compound & space group & method & film k at 248 nm & refractive index n of the film at 248 nm \\
\hline
rhombohedral NaSiB$_3$ & R$\bar{3}$m, no. 166 & r2SCAN with the gap of HSE06, with independent particles & 1.33 & 3.97 \\
CuCr2O4 & I41/amd & r2SCAN+U with the gap of HSE06, with independent particles & 0.21 & 2.36 \\